[r²SCAN] Mg-Pd-Ga compound MgPd8Ga2 [C2/m]: average Bader volume per Mg atom = 5.5 Å3, average Bader volume per Pd atom = 17.0 Å3, average Bader volume per Ga atom = 11.3 Å3
[r²SCAN] Pd2BiAs [R-3m]: average Bader volume per Pd atom = 18.2 Å3, average Bader volume per Bi atom = 25.6 Å3, average Bader volume per As atom = 17.5 Å3
[r²SCAN] Au5As3 (gold arsenide) [Amm2]: average Bader volume per Au atom = 20.0 Å3, average Bader volume per As atom = 18.7 Å3
[r²SCAN] Hf-Ti-Mn-Co compound HfTiMnCo [P4mm]: average Bader volume per Hf atom = 13.7 Å3, average Bader volume per Ti atom = 10.1 Å3, average Bader volume per Mn atom = 16.4 Å3, average Bader volume per Co atom = 17.1 Å3
[r²SCAN] ScZnAlSn [Pmmm]: average Bader volume per Sc atom = 11.8 Å3, average Bader volume per Zn atom = 18.1 Å3, average Bader volume per Al atom = 17.6 Å3, average Bader volume per Sn atom = 26.8 Å3
[r²SCAN] Mg2BiH [Pnma]: average Bader volume per Mg atom = 7.1 Å3, average Bader volume per Bi atom = 53.2 Å3, average Bader volume per H atom = 12.9 Å3
[r²SCAN] VRuP [P-62m]: average Bader volume per V atom = 9.9 Å3, average Bader volume per Ru atom = 15.1 Å3, average Bader volume per P atom = 14.7 Å3
[r²SCAN+rVV10] C28H24CoN4O10 [P-1]: average Bader volume per N atom = 9.6 Å3, average Bader volume per H atom = 4.8 Å3, average Bader volume per Co atom = 9.2 Å3, average Bader volume per C atom = 9.8 Å3, average Bader volume per O atom = 16.3 Å3
[r²SCAN] Sr7Ag2Al6F34 [C2/m]: average Bader volume per Ag atom = 18.9 Å3, average Bader volume per Sr atom = 16.5 Å3, average Bader volume per Al atom = 3.0 Å3, average Bader volume per F atom = 13.5 Å3
[r²SCAN] Sc8CuC4 [I4/m]: average Bader volume per Sc atom = 12.9 Å3, average Bader volume per Cu atom = 38.8 Å3, average Bader volume per C atom = 19.3 Å3
[r²SCAN+U+rVV10] Tl2Hg2NiCl8 (thallium mercury nickel chloride) [P-1]: average Bader volume per Tl atom = 28.8 Å3, average Bader volume per Hg atom = 22.4 Å3, average Bader volume per Ni atom = 11.8 Å3, average Bader volume per Cl atom = 28.0 Å3
[r²SCAN] Ca-Ni-Ir compound Ca2NiIr2 [Immm]: average Bader volume per Ca atom = 13.6 Å3, average Bader volume per Ni atom = 18.2 Å3, average Bader volume per Ir atom = 26.5 Å3